| Crystal | Symmetry | Functional | Remark | Result |
|---|---|---|---|---|
| molybdenum oxide trifluoride | P4_2/mnm, no. 136 | r2SCAN+rVV10 | the magnetic order is undecided | largest local moment 0.53 μ_B; magnetization 0.18 T; magnitude of the spin polarization at the Fermi level 100 %; E(lowest non-FM order) − E(FM) 0.0 meV per magnetic atom |
| HgAgNa2F6 | P2_1/c, no. 14 | r2SCAN meta-GGA | - | largest local moment 0.56 μ_B; magnetization 0.00 T; E(lowest non-FM order) − E(FM) -1 meV per magnetic atom |
| BeFe3Zr3Ge2 | P-62m, no. 189 | DFT (PBE) | - | largest local moment 1.57 μ_B; magnetization 0.00 T; magnitude of the spin polarization at the Fermi level 0.0 %; E(lowest non-FM order) − E(FM) -55 meV per magnetic atom |
| MgHgCoWO6 | P1 | r2SCAN+U | the magnetic order is undecided | largest local moment 2.97 μ_B; magnetization 0.17 T; E(lowest non-FM order) − E(FM) 0.0 meV per magnetic atom |